Task: estimate the HSE06 result for Cu₂CoSiO₅ (C2/c) (temperature: 300, grain: 50).
Answer: share of the heat-carrying phonons' scattering that is by four-phonon collisions at 300 K by the Boltzmann equation in HSE06 12.4 %, free path beyond which half of the heat is carried at 300 K by the Boltzmann equation in HSE06 4.0 nm and share of the lattice thermal conductivity in HSE06 at 300 K that is left in grains of 50 nm 87.8 %